DFT results

## cobalt phosphoselenide [P213, cubic]
OFR2 results
unit cell volume: 171.3 Å³
number of atoms in the cell: 12